First-principles data

formula	symmetry	case	theory	remark	result
Li2Ag3PuO6	C2/m	-	r2SCAN	-	root mean square displacement (RMSD) of Li along the crystallographic a axis at 298 K 0.120 Å; RMS atomic displacement (Li, b axis, 298 K) 0.119 Å; root-mean-square displacement of lithium along the c axis at 298 K 0.153 Å; root mean square displacement (RMSD) of Ag along the crystallographic a axis at 298 K 0.123 Å; RMS atomic displacement (Ag, b axis, 298 K) 0.121 Å; root-mean-square displacement of silver along the c axis at 298 K 0.101 Å
CaYb2O4	Pnma	-	r2SCAN	-	hole effective density of states (Nv) at room temperature 1e+20 cm⁻³; ΔE to next VB (same spin) 0.00 eV; absolute energy difference between the majority- and minority-spin VBMs 0.49 eV
Eu5(BO3)3F	Pnma	-	r²SCAN shifted to the HSE06 gap	-	computed excess of the optical onset over the energy gap 0.22 eV; E_onset (direct absorption, α = 10/μm) 3.12 eV; direct-transition absorption coefficient α(589 nm) 0.00 per μm; ideal PCE at 0.5 μm absorber thickness (direct transitions only) 12.0 %
LiLa2AuO2Se2	P-4m2	+2.4% biaxial strain parallel to (001), zero out-of-plane strain	HSE06	-	computed minimum direct energy gap 2.008 eV
Na2Sn(C2O4)2	C2/c	Mössbauer signal from 119Sn nuclei	r2SCAN	-	Sn isomer shift relative to CaSnO3 or SnO2 3.61 mm/s; tin quadrupole splitting Δ 1.85 mm/s; electric field gradient Vzz at Sn -21.4 ×10²¹ V/m²; tin electric field gradient (EFG) asymmetry parameter 0.51
Cs3Rb2OsO6	C2/m	-	r2SCAN	-	hole effective mass along a direction 9° from [101] 4.7 m₀; hole effective mass along a direction 9° from [10−1] 11 m₀; hole effective mass along b 12 m₀
Li4CuPu3Se8	C2/m	-	r2SCAN	-	DOS at EF with SOC 0.51 per eV per atom
BaCdGe	P63/mmc	-	HSE06 + spin-orbit coupling	-	intrinsic Seebeck coefficient at room temperature with DOS scattering 78 uV/K; intrinsic Seebeck coefficient at 600 K with DOS scattering 77 uV/K; intrinsic Seebeck coefficient at 900 K with DOS scattering 69 uV/K
Zn2HgSe2Te	Cm	-	PET-MAD-S 1.6 (machine-learned potential)	-	polycrystalline shear modulus in the Voigt-Reuss-Hill approximation 21.98 GPa; polycrystalline Young's modulus (Hill) 57.64 GPa; ν_VRH 0.311; longitudinal acoustic velocity (polycrystalline average) 3.542 km/s; transverse wave speed cT in a polycrystalline solid 1.854 km/s; elastic Debye temperature θD 206.6 K
Ba5Re3O15Cl	P63cm	-	r2SCAN	without LO-TO splitting	highest Γ-point phonon frequency 932 cm⁻¹
Fe2Al	I4/mcm	-	PBEsol	-	net magnetic moment μ 1.38 μ_B/atom
Y3P2S	Immm	-	r2SCAN	-	4d-projected electron count per Y site in the occupied bands 2.0; 3p-projected electron count per P site in the occupied bands 4.0; barycentre of the filled part of the P 3p band referenced to the Fermi energy -3.21 eV; 3p-projected electron count per S site in the occupied bands 4.7; barycentre of the filled part of the S 3p band referenced to the Fermi energy -5.01 eV
amorphous As49Se51	-	-	r²SCAN+rVV10	a learned potential made the glass	average Born effective charge of As 1.27 e; average Born effective charge of Se -1.22 e
NaZn2AlS4	I-42m	-	vdW-DF3-opt2	-	polycrystalline shear modulus in the Voigt-Reuss-Hill approximation 19.91 GPa; polycrystalline Young's modulus (Hill) 53.85 GPa; elastic stiffness coefficient c11 84.45 GPa; elastic stiffness coefficient c12 50.89 GPa; elastic stiffness coefficient c13 53.34 GPa
Ag2HgGeSe3S	Cm	-	HSE06 + spin-orbit coupling	-	S (undoped, highest-σ direction, 600 K) -398 uV/K; S (undoped, highest-σ direction, 900 K) -300 uV/K; zero-doping Seebeck coefficient at 600 K in the second most conductive principal direction -492 uV/K; zero-doping Seebeck coefficient at 900 K in the second most conductive principal direction -330 uV/K; intrinsic Seebeck coefficient along the least conductive principal axis at 600 K -579 uV/K; intrinsic Seebeck coefficient along the least conductive principal axis at 900 K -361 uV/K
NpPd2Au3	Imm2	-	r2SCAN	-	worst-axis ρ0λ 42.3 ×10⁻¹⁶ Ω m²
Rh2SnTe	P21/c	-	r2SCAN	-	V/N 18.9 Å³ per atom
ZrCu4Cd	F-43m	-	r²SCAN-L	-	E_form -0.15 eV per atom
Al-Y-Hf-O-N glass (cation ratio Al:Y:Hf = 58:30:12, N/(N+O) = 0.24)	-	-	r²SCAN+rVV10	a learned potential made the glass	mass per unit volume 4.718 g/cm3; Young modulus 138.095 GPa; mean coordination of the cations 4.972; avg. bond length 2.051 Å; energy of formation -2.963 eV per atom
Mg2ZnS3	I-4m2	temperature: 300, grain: 20	r2SCAN	-	max. principal κL (300 K, BTE, r2SCAN) 18.84 W m-1 K-1; isotropic average of the lattice thermal conductivity tensor at room temperature without isotopic disorder (phonon Boltzmann equation, r2SCAN meta-GGA) 16.98 W m-1 K-1; four-phonon scattering fraction for heat-carrying modes at room temperature from the Boltzmann transport equation with r2SCAN 9.1 %; phonon mean free path at 50% cumulative lattice thermal conductivity at room temperature (BTE, r2SCAN) 81.3 nm; κL along a at room temperature (BTE, r2SCAN) 18.84 W m-1 K-1; r2SCAN lattice thermal conductivity κL in the b direction at room temperature from the phonon Boltzmann equation 18.84 W m-1 K-1
BeAlB	F-43m	-	r2SCAN	-	lightness (L*) 65; a* 0.00; CIELAB b* (+ yellow, − blue) -5; chroma C* 5
CaMg2Al6O12	P-6	-	r²SCAN shifted to the HSE06 gap	-	E_onset (direct absorption, α = 1/μm) 5.62 eV; computed excess of the optical onset over the energy gap 0.49 eV; E_onset (direct absorption, α = 10/μm) 8.21 eV; direct-transition absorption coefficient α(589 nm) 0.00 per μm; ideal PCE at 0.5 μm absorber thickness (direct transitions only) 0.0 %
Sr2CoTcO6	P-1	-	r²SCAN+U	-	ΔE to next VB (same spin) 0.68 eV
crednerite (CuMnO2)	-	-	RPBE	in its own antiferromagnetic order	net magnetic moment μ 0.00 μ_B/atom
Cu3B6O12·H2O	Fdd2	-	r²SCAN+U	-	2p-projected electron count per O site in the occupied bands 5.0; centroid of the occupied O 2p PDOS (E_VBM = 0) -3.68 eV
Mg4Rh2SnSi	P-6m2	-	r2SCAN	-	Rh 4d PDOS at EF (states/eV/Rh atom) 0.29; Sn 5s PDOS at EF (states/eV/Sn atom) 0.035; Sn 5p PDOS at EF (states/eV/Sn atom) 0.41; Si 3p PDOS at EF (states/eV/Si atom) 0.39
Au3P11	Cm	-	r²SCAN + spin-orbit coupling	The undoped crystal's own electrons and holes change the coefficient by 10 μV/K or more up to 10¹⁸ per cm³ at 900 K, and the second set's often at heavier doping and lower temperature too. Those values hang on the gap, and on giving electrons and holes the same relaxation time. r2SCAN usually makes a gap too narrow. HSE06 gives these bands a gap of 1.06 eV	relaxation-time-normalized electrical conductivity of the undoped crystal along its most conductive axis at 600 K 0.016 ×10¹⁸ per Ω m s; relaxation-time-normalized electrical conductivity of the undoped crystal along its most conductive axis at 900 K 0.23 ×10¹⁸ per Ω m s; second-largest eigenvalue of the σ/τ tensor at zero doping and 600 K 0.0071 ×10¹⁸ per Ω m s; second-largest eigenvalue of the σ/τ tensor at zero doping and 900 K 0.11 ×10¹⁸ per Ω m s; electrical conductivity divided by relaxation time (undoped, third-best conducting axis, 600 K) 0.0056 ×10¹⁸ per Ω m s; electrical conductivity divided by relaxation time (undoped, third-best conducting axis, 900 K) 0.089 ×10¹⁸ per Ω m s
zircon-type TaBO4	-	temperature: 300, grain: 20	Boltzmann equation in PET-MAD, on a structure that the potential relaxed and DFT didn't	-	off-diagonal share of the lattice thermal conductivity at room temperature in an MLIP-based BTE calculation 1.15 %; four-phonon scattering fraction for heat-carrying phonons at room temperature (BTE, MLIP) 2.9 %; Λ at κ_cum/κL = 0.5 (MLP-based phonon BTE, 300 K) 174.6 nm; lattice thermal conductivity along the a axis at room temperature from the Boltzmann transport equation with a machine learning interatomic potential 37.38 W m-1 K-1; MLIP-based phonon thermal conductivity in the b direction at room temperature from Boltzmann transport theory 37.38 W m-1 K-1; κph ∥ c (300 K, BTE, ML potential) 46.56 W m-1 K-1
Na3LiDy4Pd24O32	Imm2	-	HSE06	-	V/N 11.7 Å³ per atom
VW	Imma	-	r2SCAN	-	average Bader volume of V 10.6 Å^3; average Bader volume of W 18.4 Å^3
SrAg3Ga9	C2/m	-	r2SCAN	-	hyperbolic spectral bandwidth Δ(ħω) 0.00 eV; mean ε2 over 800–2500 nm (interband only, no Drude term) 80
Si-Al-O-N glass (cation ratio Si:Al = 64:36, N/(N+O) = 0.52)	-	-	r²SCAN+rVV10	a learned potential made the glass	average Born effective charge of Al 2.78 e; average Born effective charge of N -2.28 e; average Born effective charge of O -1.94 e; average Born effective charge of Si 3.20 e